DFT results

formula, symmetry, theory, result
half-Heusler UPtSn, -, DFT (r2SCAN), ε2 at 0.5 eV excluding the intraband (Drude) term 14; ε2 at 0.75 eV excluding the intraband (Drude) term 24; ε2 at 1 eV excluding the intraband (Drude) term 19; ε2 at 1.25 eV excluding the intraband (Drude) term 13; ε2 at 1.5 eV excluding the intraband (Drude) term 14; ε2 at 2 eV excluding the intraband (Drude) term 19
Mg-Au compound Mg₃Au₅, P4/mmm, DFT (r2SCAN), ε2 at 3 eV excluding the intraband (Drude) term 5.4; ε2 at 5 eV excluding the intraband (Drude) term 4.2
Sc8Ru2Sn, Imm2, DFT (r2SCAN), ε2 at 0.5 eV excluding the intraband (Drude) term 52; ε2 at 0.75 eV excluding the intraband (Drude) term 37; ε2 at 1 eV excluding the intraband (Drude) term 25; ε2 at 1.25 eV excluding the intraband (Drude) term 23; ε2 at 1.5 eV excluding the intraband (Drude) term 20; ε2 at 2 eV excluding the intraband (Drude) term 19
strontium rhodium antimonide (SrRh₅Sb₃), Cmcm, DFT (r2SCAN), ε2 at 0.5 eV excluding the intraband (Drude) term 68; ε2 at 0.75 eV excluding the intraband (Drude) term 41; ε2 at 1 eV excluding the intraband (Drude) term 33; ε2 at 1.25 eV excluding the intraband (Drude) term 28; ε2 at 1.5 eV excluding the intraband (Drude) term 27; ε2 at 2 eV excluding the intraband (Drude) term 19
Mg-In-Ga compound MgInGa₂, P4/mmm, DFT (r2SCAN), ε2 at 3 eV excluding the intraband (Drude) term 6.9; ε2 at 5 eV excluding the intraband (Drude) term 1.5
Hf6WSb2, P-62m, DFT (r2SCAN), ε2 at 3 eV excluding the intraband (Drude) term 14; ε2 at 5 eV excluding the intraband (Drude) term 10
Y-Pd-Ga compound YPdGa₅, P4/mmm, DFT (r2SCAN), ε2 at 3 eV excluding the intraband (Drude) term 16; ε2 at 5 eV excluding the intraband (Drude) term 7.2
Mg4Ni, I4/m, DFT (r2SCAN), ε2 at 3 eV excluding the intraband (Drude) term 8.9; ε2 at 5 eV excluding the intraband (Drude) term 1.9
As1 Ba1 F1 Ru1, P4/nmm, DFT (r2SCAN), ε2 at 3 eV excluding the intraband (Drude) term 10; ε2 at 5 eV excluding the intraband (Drude) term 3.1
Sr-Sc-Bi compound SrScBi₂, R3̄m, r2SCAN+rVV10, ε2 at 0.5 eV excluding the intraband (Drude) term 6.1; ε2 at 0.75 eV excluding the intraband (Drude) term 18; ε2 at 1 eV excluding the intraband (Drude) term 17; ε2 at 1.25 eV excluding the intraband (Drude) term 11; ε2 at 1.5 eV excluding the intraband (Drude) term 11; ε2 at 2 eV excluding the intraband (Drude) term 10
rhodium platinum antimonide (RhPt₁₄Sb), Cmmm, DFT (r2SCAN), ε2 at 3 eV excluding the intraband (Drude) term 12; ε2 at 5 eV excluding the intraband (Drude) term 6.1
Ca-Ni-Au compound Ca₃NiAu, C2/m, DFT (r2SCAN), ε2 at 0.5 eV excluding the intraband (Drude) term 73; ε2 at 0.75 eV excluding the intraband (Drude) term 46; ε2 at 1 eV excluding the intraband (Drude) term 33; ε2 at 1.25 eV excluding the intraband (Drude) term 22; ε2 at 1.5 eV excluding the intraband (Drude) term 16; ε2 at 2 eV excluding the intraband (Drude) term 8.9
V-Ir-Al compound V₆IrAl, Amm2, DFT (r2SCAN), ε2 at 0.5 eV excluding the intraband (Drude) term 77; ε2 at 0.75 eV excluding the intraband (Drude) term 73; ε2 at 1 eV excluding the intraband (Drude) term 70; ε2 at 1.25 eV excluding the intraband (Drude) term 61; ε2 at 1.5 eV excluding the intraband (Drude) term 46; ε2 at 2 eV excluding the intraband (Drude) term 29
Ti-Fe-Rh compound Ti₃FeRh₂, Cmmm, DFT (r2SCAN), ε2 at 0.5 eV excluding the intraband (Drude) term 62; ε2 at 0.75 eV excluding the intraband (Drude) term 41; ε2 at 1 eV excluding the intraband (Drude) term 29; ε2 at 1.25 eV excluding the intraband (Drude) term 24; ε2 at 1.5 eV excluding the intraband (Drude) term 25; ε2 at 2 eV excluding the intraband (Drude) term 23
Al3 Cu2 Ni1 Sc1 Zr2, Amm2, DFT (r2SCAN), ε2 at 0.5 eV excluding the intraband (Drude) term 65; ε2 at 0.75 eV excluding the intraband (Drude) term 42; ε2 at 1 eV excluding the intraband (Drude) term 31; ε2 at 1.25 eV excluding the intraband (Drude) term 29; ε2 at 1.5 eV excluding the intraband (Drude) term 25; ε2 at 2 eV excluding the intraband (Drude) term 19
Mo-Pd-Pt compound MoPd₃Pt₄, I4/mmm, DFT (r2SCAN), ε2 at 3 eV excluding the intraband (Drude) term 17; ε2 at 5 eV excluding the intraband (Drude) term 5.0
Zr-Ru-Ga compound Zr₅Ru₆Ga, Immm, DFT (r2SCAN), ε2 at 0.5 eV excluding the intraband (Drude) term 23; ε2 at 0.75 eV excluding the intraband (Drude) term 21; ε2 at 1 eV excluding the intraband (Drude) term 23; ε2 at 1.25 eV excluding the intraband (Drude) term 28; ε2 at 1.5 eV excluding the intraband (Drude) term 30; ε2 at 2 eV excluding the intraband (Drude) term 22
Sc6As2SeS3, C2/m, DFT (r2SCAN), ε2 at 0.5 eV excluding the intraband (Drude) term 48; ε2 at 0.75 eV excluding the intraband (Drude) term 14; ε2 at 1 eV excluding the intraband (Drude) term 7.0; ε2 at 1.25 eV excluding the intraband (Drude) term 4.6; ε2 at 1.5 eV excluding the intraband (Drude) term 3.3; ε2 at 2 eV excluding the intraband (Drude) term 3.8
Zr2In9, P-3m1, DFT (r2SCAN), ε2 at 3 eV excluding the intraband (Drude) term 17; ε2 at 5 eV excluding the intraband (Drude) term 7.8
yttrium zirconium sulfide (YZr₄S₈), R3̄m, DFT (r2SCAN), ε2 at 3 eV excluding the intraband (Drude) term 6.5; ε2 at 5 eV excluding the intraband (Drude) term 5.6
lanthanum copper indium germanide (La₂Cu₄InGe₃), P4̄m2, DFT (r2SCAN), ε2 at 0.5 eV excluding the intraband (Drude) term 60; ε2 at 0.75 eV excluding the intraband (Drude) term 32; ε2 at 1 eV excluding the intraband (Drude) term 19; ε2 at 1.25 eV excluding the intraband (Drude) term 14; ε2 at 1.5 eV excluding the intraband (Drude) term 15; ε2 at 2 eV excluding the intraband (Drude) term 18
V2H, C2/m, DFT (r2SCAN), ε2 at 0.5 eV excluding the intraband (Drude) term 38; ε2 at 0.75 eV excluding the intraband (Drude) term 27; ε2 at 1 eV excluding the intraband (Drude) term 27; ε2 at 1.25 eV excluding the intraband (Drude) term 28; ε2 at 1.5 eV excluding the intraband (Drude) term 28; ε2 at 2 eV excluding the intraband (Drude) term 24
YNbPt6, P4/mmm, DFT (r2SCAN), ε2 at 3 eV excluding the intraband (Drude) term 28; ε2 at 5 eV excluding the intraband (Drude) term 9.4
bismuth antimonide (BiSb), Imm2, r2SCAN+rVV10, ε2 at 0.5 eV excluding the intraband (Drude) term 174; ε2 at 0.75 eV excluding the intraband (Drude) term 108; ε2 at 1 eV excluding the intraband (Drude) term 87; ε2 at 1.25 eV excluding the intraband (Drude) term 61; ε2 at 1.5 eV excluding the intraband (Drude) term 49; ε2 at 2 eV excluding the intraband (Drude) term 48